Computed values

r2SCAN gives CuAu3Ga2 (Pmmn) a cell volume V (12 atoms) of 196.2 Å³.
PBE predicts that Hg2MgSeTe2 (I-4m2) has a cell volume V (Z = 2) of 408.2 Å³ and a volume per atom of 34.02 Å³.
PBEsol predicts that Cu2CdO4 (Fd-3m) has a cell volume V (Z = 8) of 632.9 Å³.
PET-OMat-S (machine-learned potential) gives ordered Sc2Hf0.5Ti0.5Ir3 (C2/m, no. 12) a cell volume V (24 atoms) of 402.3 Å³.
r2SCAN predicts that scheelite calcium tungstate has a cell volume V (24 atoms) of 311.7 Å³.
PBE gives V6Mn2Fe9B5 (Cm, no. 8) a cell volume V of 453.6 Å³ and a number of atoms in the cell of 44.
r2SCAN predicts that Ba2ZnTeO6 (R-3m, no. 166) has a cell volume V (hexagonal axes) of 846.6 Å³ and a number of atoms in the cell of 60.
HSE06 predicts that Ba5Se2S2Te (Cm) has a cell volume V of 728.7 Å³ and a number of atoms in the cell of 20.
PBEsol gives Ta3CN2 (Amm2) a cell volume V (12 atoms) of 137.5 Å³.
optB86b-vdW gives Ta3TiW2C3 (P3m1, no. 156) a cell volume V (Z = 1) of 118.8 Å³.
PBE gives triclinic Mn4Al11 a cell volume V (15 atoms) of 211.3 Å³.
PBEsol predicts that Ag2SiTeSe2 (Cmc21, no. 36) has a cell volume V (Z = 4) of 619.3 Å³.
r2SCAN gives La2NiInSb4 (P-4m2, no. 115) a cell volume V (Z = 1) of 211.4 Å³.
r2SCAN gives NiCu2Au (P4/mmm) a cell volume V (Z = 1) of 50.76 Å³ and a volume per atom of 12.69 Å³.
PBEsol gives Sc7Hg2B12 (P-3m1, no. 164) a cell volume V of 239.8 Å³ and a number of atoms in the cell of 21.
PBE+D3(BJ) predicts that Li2Ag4S3 (P-3m1, no. 164) has a cell volume V of 155.0 Å³ and a number of formula units Z of 1.
SCAN+rVV10 predicts that Be5STe4 (Imm2) has a cell volume V (20 atoms) of 411.2 Å³.
MACE-MPA-0 (machine-learned potential) predicts that CdZn3Te2Se2 (Amm2, no. 38) has a cell volume V of 452.8 Å³ and a number of formula units Z of 2.
PBEsol predicts that ε-Au3In has a cell volume V of 143.1 Å³, a number of atoms in the cell of 8 and a volume per atom of 17.89 Å³.
r2SCAN+rVV10 gives Ba(AsF6)2 (P-4m2) a cell volume V (15 atoms) of 237.0 Å³.
PBEsol gives Pt2AuZn (Pmm2, no. 25) a cell volume V (4 atoms) of 60.54 Å³.
r2SCAN gives ordered La2Rh2In0.5Ga0.5 (C2/m, no. 12) a cell volume V of 454.7 Å³, a number of atoms in the cell of 20 and a volume per atom of 22.74 Å³.
RPBE predicts that WC-type niobium nitride has a cell volume V (Z = 1) of 22.17 Å³.
PW91 predicts that aluminum nitride (AlN) has a cell volume V (Z = 2) of 42.46 Å³.